Calculated properties

SrIr2O6 (P-31m) by GW (G0W0@r²SCAN) => quasiparticle weight at valence top 0.65, quasiparticle weight at conduction bottom 0.64
SrPtIrO6 (P312) by GW (G0W0@r²SCAN) => quasiparticle weight at valence top 0.69, quasiparticle weight at conduction bottom 0.67